Simulation summary

* SrV2O5 (space group Pmmn): r2SCAN+U with independent particles and r2SCAN+U's gap, at long wavelengths static birefringence Δn (IPA) 0.149, independent-particle refractive index in the long-wavelength limit 2.13
* CuAu-type InGaAs2: r2SCAN+rVV10 with independent particles and HSE06's gap, at long wavelengths static birefringence Δn (IPA) 0.016, independent-particle refractive index in the long-wavelength limit 3.39